Calculated properties

crystal  symmetry  theory  result
CaKSb  P4/nmm  GGA-PBE  conventional cell volume 237.4 Å³; number of atoms in the cell 6
LaScO2  R-3m  r2SCAN meta-GGA  volume of the conventional unit cell (hexagonal axes, Z = 3) 234.6 Å³; volume per atom 19.55 Å³
HgS  P6₃mc  SevenNet-l3i5 (machine-learned potential)  unit cell volume (8 atoms) 216.8 Å³
2H-WSe2  P63/mmc  rev-vdW-DF2  volume of the unit cell 125.8 Å³; number of formula units Z 2
Bi₂Ge₂Mg  I4₁/amd  r2SCAN+rVV10  conventional cell volume 631.8 Å³; number of formula units Z 4
Mo  Im-3m  DFT-LDA  unit-cell volume 30.11 Å³; number of atoms in the cell 2
BaFGaGe  P4/nmm  GGA-PBEsol  volume of the conventional unit cell 172.6 Å³; number of atoms in the cell 8; volume per atom 21.58 Å³
Fe3N2  R-3c  HSE06 hybrid DFT  cell volume V (hexagonal axes) 250.5 Å³; number of atoms in the cell 30; volume per atom 8.350 Å³
As₂CoSc₃  Pnma  r2SCAN meta-GGA  cell volume 433.2 Å³; number of atoms in the cell 24
C₂WZr  Pmm2  PET-MAD-S 1.6 (machine-learned potential)  volume of the unit cell (4 atoms) 47.48 Å³; volume per atom 11.87 Å³
BBi₃O₉Te  P6₃  optB86b-vdW  unit cell volume 392.8 Å³; number of atoms in the cell 28
NiP₂Si  P-4m2  r2SCAN meta-GGA  conventional cell volume 66.76 Å³; number of atoms in the cell 4; volume per atom 16.69 Å³
K2SiAs2  Ibam  PBEsol+D3(BJ)  unit-cell volume (20 atoms) 546.1 Å³
AlIr₂Ti  Fm-3m  GGA-PBEsol  unit cell volume 225.7 Å³; number of atoms in the cell 16
Be₂MgTe₅Zn₂  Pc  r2SCAN+rVV10  cell volume (80 atoms) 2130 Å³; volume per atom 26.62 Å³
In₃MoO₇  P2₁  r2SCAN+U  volume of the unit cell (22 atoms) 266.9 Å³
BC₄CuN₄  P-43m  r2SCAN meta-GGA  cell volume V 156.2 Å³; number of formula units Z 1
Al₂As₂BSb  Imm2  MACE-MPA-0+D3(BJ) (machine-learned potential)  volume of the conventional unit cell (Z = 2) 252.1 Å³; volume per atom 21.01 Å³
wolframite-type MnMoO4  P2/c  SevenNet-0 (machine-learned potential)  conventional cell volume (12 atoms) 144.0 Å³
Li₃NbPd₂  P4/mmm  r2SCAN meta-GGA  unit cell volume 96.72 Å³; number of formula units Z 1; volume per atom 16.12 Å³
O₅Sb₂Ti  Imm2  r2SCAN+rVV10  unit cell volume 206.2 Å³; number of atoms in the cell 16
NiYZn₄  P-6m2  DFT-LDA  unit cell volume (Z = 1) 88.79 Å³
Bi₃Hg₄K  P4/mmm  r2SCAN meta-GGA  conventional cell volume 260.9 Å³; number of formula units Z 1
Rb6PtGe2O2S6  P-1  rev-vdW-DF2  unit cell volume 467.0 Å³; number of atoms in the cell 17; volume per atom 27.47 Å³
Cs₂S₄SnZn  Fddd  r2SCAN+rVV10  conventional cell volume 2019 Å³; number of atoms in the cell 64; volume per atom 31.54 Å³
Fr2BiCuCl6  Fm-3m  r2SCAN+rVV10  volume of the unit cell (40 atoms) 1146 Å³
BiIn₂  Fmmm  r2SCAN+rVV10  unit cell volume (12 atoms) 335.5 Å³
AlCsSe₂  Ama2  PET-MAD-S 1.6+D3(BJ) (machine-learned potential)  cell volume V (Z = 4) 594.3 Å³
As₂In₃P  P3m1  rMS-RPBEl  unit cell volume (6 atoms) 169.3 Å³
Ca3ZnTaNbO9  P3m1  MACE-MPA-0 (machine-learned potential)  unit cell volume (Z = 1) 198.2 Å³
GaK₃P₂  C2/c  GGA-PBE  volume of the unit cell 906.5 Å³; number of formula units Z 4
Ca₂O₆SnZr  Pm  r2SCAN meta-GGA  cell volume V 137.0 Å³; number of atoms in the cell 10